Calculated properties

| compound | space group | system | theory | remark | result | experiment |
|---|---|---|---|---|---|---|
| Cs1 I1 O3 | Pmn21 | - | r2SCAN meta-GGA | - | E above hull 0.0 meV per atom; cohesive energy Ec 3.11 eV per atom; theoretical density 4.96 g/cc; spin-orbit-corrected formation energy per atom -1.008 eV per atom | Cs1 I1 O3 (phase not stated): density = 4.85 g/cm³ (298 K), formation enthalpy = -526.3 kJ/mol (298 K) |
| Ca2Ir2Al | C2/c | - | r2SCAN meta-GGA | - | wavelength at the reflectance minimum 500 nm; minimum reflectance of the dip 43 % | - |
| C15H12AgF3N4O3S | P-1 | - | HSE06 hybrid DFT | - | calculated direct band gap 4.01 eV; bandgap calculated with spin–orbit coupling (SOC) 3.96 eV | - |
| Ti4InC3 | P63/mmc | - | r2SCAN meta-GGA | - | plasma frequency 2.96 eV; r.m.s. Fermi speed 4.00 ×10⁵ m/s; resistivity–mean free path product (ρλ) 23.0 ×10⁻¹⁶ Ω m²; ħω_p,min 1.75 eV; maximum plasma energy ħω_p 3.41 eV; electrical resistivity times electron mean free path (ρ·λ) for transport along the best axis 17.7 ×10⁻¹⁶ Ω m² | - |
| Ga1 Mn1 Ni2 | Fm-3m | - | BLYP | - | Ni spin moment 0.36 μB; Mn spin moment 3.37 μB | ordered moment = 0.24 μB (L2_1, for Ni, extrapolated to 0 K by fit, polarised neutron scattering), ordered moment = 3.84 μB (L2_1 austenite, for Mn, neutron diffraction) |
| Zn3Te2Se | Cc | - | G₀W₀@r2SCAN (with r2SCAN's spin-orbit coupling added) | - | calculated direct QP gap (G₀W₀+SOC) 2.28 eV; smallest vertical gap minus band gap by single-shot GW including spin-orbit effects 0.00 eV | - |
| N2 W1 Zn1 | P63/mmc | absolute temperature 300 K | r2SCAN meta-GGA | - | phonon frequency at 50% of cumulative κ_lat (grain size 100 nm) 150 cm⁻¹; phonon frequency at 90% of cumulative κ_lat (grain size 100 nm) 236 cm⁻¹ | - |
| Ti5Ge | Cmmm | on the lattice of Ti5Sn | DFT (PBEsol) | - | lowest optical phonon frequency at Γ (imaginary shown as negative) 138.2 cm⁻¹ | - |
| hexagonal diamond Si | P63/mmc | - | r2SCAN+SOC | The undoped crystal's own electrons and holes change the coefficient by 10 μV/K or more up to 10¹⁸ per cm³ at 600 K and up to 10¹⁹ at 900 K, and the second set's often at heavier doping and lower temperature too. Those values, of which some even have their sign reversed, hang on the gap, and on giving electrons and holes the same relaxation time. r2SCAN usually makes a gap too narrow. HSE06 gives these bands a gap of 0.95 eV | σaa/τ at zero doping and T = 300 K 3.3e-05 ×10¹⁸ per Ω m s; σaa/τ at zero doping and T = 600 K 0.033 ×10¹⁸ per Ω m s; σaa/τ at zero doping and T = 900 K 0.44 ×10¹⁸ per Ω m s; intrinsic electrical conductivity in the c direction divided by the relaxation time at 300 K 1.2e-05 ×10¹⁸ per Ω m s; intrinsic electrical conductivity in the c direction divided by the relaxation time at 600 K 0.011 ×10¹⁸ per Ω m s; intrinsic electrical conductivity in the c direction divided by the relaxation time at 900 K 0.15 ×10¹⁸ per Ω m s | - |
| Ge2 La6 Se1 Te3 | C2/m | - | r2SCAN+rVV10 | - | La 5d PDOS at EF (states/eV/La atom) 0.55; La 4f PDOS at EF (states/eV/La atom) 0.076; Ge 4s PDOS at EF (states/eV/Ge atom) 0.001; Ge 4p PDOS at EF (states/eV/Ge atom) 0.11; Te 5s PDOS at EF (states/eV/Te atom) 0.002; Te 5p PDOS at EF (states/eV/Te atom) 0.061 | - |
| Ce2 N2 Pu1 Te2 | C2/m | - | r2SCAN meta-GGA | - | worst-axis resistivity scaling figure of merit ρ0 × λ 184 ×10⁻¹⁶ Ω m²; current spin polarization 100 % | - |
| Rb3Cu2CoF9 | Cm | - | r2SCAN+U | - | electron effective mass along b 1.2 m0; effective mass of electrons at an angle of 11° to the normal of the ab plane 6.4 m0; me* at 11° from a 21 m0 | - |
| Fe2 Ga2 S5 | P-3m1 | - | r2SCAN+rVV10 | - | iron electric field gradient (Vzz) -14.3 ×10²¹ V/m²; ηQ(Fe) 0.39; gallium electric field gradient (Vzz) -6.23 ×10²¹ V/m²; ηQ(Ga) 0.03; Ga quadrupolar coupling magnitude 25.8 MHz; highest pure quadrupole resonance frequency of gallium 12.9 MHz | - |
| La3 Si4 | Immm | - | r2SCAN meta-GGA | - | stiffness coefficient c11 144 GPa; stiffness coefficient c12 61.9 GPa; stiffness coefficient c13 32.2 GPa; stiffness coefficient c22 115 GPa; stiffness coefficient c23 44.8 GPa; stiffness coefficient c33 164 GPa | - |
| Cs2CdI3Cl | Immm | - | r2SCAN+rVV10 | - | energy offset between the first and second valence bands 0.00 eV | - |
| monolayer MoSSe (Se side down) on PdBi2 | - | - | r2SCAN+rVV10 | - | unrelaxed work of adhesion 0.346 J/m2; interfacial spacing 3.55 Å; contact work function 3.813 eV; change in E_vac after adding the 2D layer 1.068 eV | - |